Calculated properties

[hybrid DFT (HSE06)] Ag2BeSnSe4 (space group I-42m), Be_Sn (remark: further charges may be stable): (2-/-) double acceptor level above the valence band = 0.69 eV, (2-/-) double acceptor level below the conduction band = 0.03 eV
[DD-RSH-CAM] α-BiTaO4, H_i: (-/+) transition level above the valence band = 4.29 eV, (-/+) transition level below the conduction band = 0.93 eV
[hybrid DFT (HSE06)] Dy(IO3)3 (space group P21/c), V_O, 4e site (0.22, 0.21, 0.82) (remark: further charges may be stable; 4f levels left out): (+/2+) double donor level above the valence band = 1.74 eV, (+/2+) double donor level below the conduction band = 3.16 eV, (0/+) donor level above the valence band = 2.06 eV, donor ionization energy (0/+) = 2.85 eV
[hybrid DFT (HSE06)] cubic diamond (C), In_C: (0/+) donor level above the valence band = 0.76 eV, donor ionization energy (0/+) = 4.54 eV, acceptor ionization energy (-/0) = 1.62 eV, (-/0) acceptor level below the conduction band = 3.68 eV
[DD-RSH-CAM] Zn2TeSe (space group Cm), Li_Zn, on the 2a site, fractional coordinates 0.75, 0, 0.22: acceptor ionization energy (-/0) = 0.05 eV, (-/0) acceptor level below the conduction band = 2.54 eV
[hybrid DFT (HSE06)] TlI-type SnS, Sn_i (remark: further charges may be stable; By its imaginary polar vibration the perfect crystal would distort at 0 K, and these numbers are for the undistorted form): (+/2+) double donor level above the valence band = 0.57 eV, (+/2+) double donor level below the conduction band = 0.00 eV, (0/+) donor level above the valence band = 0.57 eV, donor ionization energy (0/+) = 0.00 eV
[r²SCAN with HSE06 band edges] Dy2OS2 (space group Pnma), Mn_Dy, 4c position, (x, y, z) = (0.16, 0.25, 0.76) (remark: 4f levels left out): (0/+) donor level above the valence band = 0.94 eV, donor ionization energy (0/+) = 2.19 eV, acceptor ionization energy (-/0) = 1.24 eV, (-/0) acceptor level below the conduction band = 1.89 eV
[DFT (r2SCAN)] amorphous La2O3, Y on La's site, mean over sites (remark: the same calculation in HSE06 failed its lab check; a learned potential made the glass): (0/+) donor level above the valence band = 0.04 eV, acceptor ionization energy (-/0) = 3.45 eV
[r²SCAN+rVV10 with HSE06 band edges] Bi2WO4(TeO3)2 (space group C2/c), H_i (remark: further charges may be stable): (-/+) transition level above the valence band = 3.14 eV, (-/+) transition level below the conduction band = 0.77 eV
[hybrid DFT (HSE06)] ThOSe (space group P4/nmm), F on Se's site: (0/+) donor level above the valence band = 1.60 eV, donor ionization energy (0/+) = 0.01 eV
[r²SCAN+rVV10 with HSE06 band edges] cubic InP (space group F-43m), Co_In (remark: further charges may be stable): (0/2+) transition level above the valence band = 0.03 eV, (0/2+) transition level below the conduction band = 1.38 eV, acceptor ionization energy (-/0) = 0.19 eV, (-/0) acceptor level below the conduction band = 1.22 eV; vs observed: InP (F-43m): defect level above the valence band = 0.3 eV (for Co, deep acceptor, approximate), defect level above the valence band = 0.32 eV (for Co, deep acceptor)
[r²SCAN with HSE06 band edges] Nb2Pd3Se8 (space group Pbam), Nb_i: (0/+) donor level above the valence band = 0.96 eV, donor ionization energy (0/+) = 0.04 eV
[DD-RSH-CAM] AgBiCr2O8 (space group I-4), V_Cr, 2d site at (0, 0.5, 0.75) (remark: By its imaginary polar vibration the perfect crystal would distort at 0 K, and these numbers are for the undistorted form): (+/2+) double donor level above the valence band = 0.44 eV, (+/2+) double donor level below the conduction band = 2.86 eV, (6-/2-) transition level above the valence band = 2.17 eV, (6-/2-) transition level below the conduction band = 1.13 eV
[DD-RSH-CAM] Rb2Mg5As4 (space group Cmcm), Al_Mg, on the 8g position, fractional coordinates 0.14, 0.37, 0.25 (remark: further charges may be stable): (0/+) donor level above the valence band = 2.36 eV, donor ionization energy (0/+) = 0.05 eV
[r²SCAN+rVV10 with HSE06 band edges] CdZnSe2 (space group Pmn21), N_Se, on the 2a site, fractional coordinates 0, 0.44, 0.13: acceptor ionization energy (-/0) = 0.07 eV, (-/0) acceptor level below the conduction band = 1.78 eV
[DD-RSH-CAM] Na2PtH6 (space group Fm-3m), Pt_i: (2+/3+) triple donor level above the valence band = 1.48 eV, (2+/3+) triple donor level below the conduction band = 4.58 eV, (+/2+) double donor level above the valence band = 2.96 eV, (+/2+) double donor level below the conduction band = 3.10 eV, (0/+) donor level above the valence band = 3.75 eV, donor ionization energy (0/+) = 2.31 eV
[r²SCAN+rVV10 with HSE06 band edges] K2AgSbS4 (space group Pnn2), S_i (remark: further charges may be stable): (0/+) donor level above the valence band = 0.34 eV, donor ionization energy (0/+) = 1.86 eV
[hybrid DFT (HSE06)] Ga3AlN4 (space group Cm), Si_Al (remark: further charges may be stable): (0/+) donor level above the valence band = 3.69 eV, donor ionization energy (0/+) = 0.04 eV
[hybrid DFT (HSE06)] SrCaSe2 (space group P4/nmm), Se_i: (+/2+) double donor level above the valence band = 0.01 eV, (+/2+) double donor level below the conduction band = 2.99 eV, (0/+) donor level above the valence band = 0.25 eV, donor ionization energy (0/+) = 2.74 eV
[hybrid DFT (HSE06)] wurtzite-stannite Cu2ZnGeS4 (space group Pmn21), V_Ge: (+/2+) double donor level above the valence band = 0.16 eV, (+/2+) double donor level below the conduction band = 1.61 eV, (3-/2-) triple acceptor level above the valence band = 1.55 eV, (3-/2-) triple acceptor level below the conduction band = 0.22 eV
[DFT (r2SCAN)] amorphous N18.18O45.45Si36.36, electrons trapped by the film itself, averaged over sites (remark: the same calculation in HSE06 failed its lab check in oxides; a learned potential made the glass): acceptor ionization energy (-/0) = 3.82 eV, (2-/-) double acceptor level above the valence band = 3.50 eV, (2-/0) transition level above the valence band = 3.66 eV
[DD-RSH-CAM] Zn4P6ON12 (space group I-43m), V_O (remark: further charges may be stable): (0/2+) transition level above the valence band = 2.54 eV, (0/2+) transition level below the conduction band = 3.15 eV
[hybrid DFT (HSE06)] CuNiSbS3 (space group P212121), Te on Sb's site: (0/+) donor level above the valence band = 0.95 eV, donor ionization energy (0/+) = 0.47 eV
[hybrid DFT (HSE06)] β-GaS (space group P63/mmc), P_S: acceptor ionization energy (-/0) = 0.55 eV, (-/0) acceptor level below the conduction band = 1.86 eV